Calculated properties

Within r2SCAN, Zr4Zn2O (C2/m) is found to have a conventional cell volume of 245.7 Å³ and a number of atoms in the cell of 14.
Within r2SCAN+rVV10, CrTeSe (P3m1) is found to have a unit cell volume (3 atoms) of 69.90 Å³.
B2In2PAs3 (Cm) was studied in r2SCAN, where its unit-cell volume (Z = 2) equals 320.5 Å³.
Within HSE06, FeAu (P4/mmm) is found to have a volume of the conventional unit cell (2 atoms) of 31.33 Å³.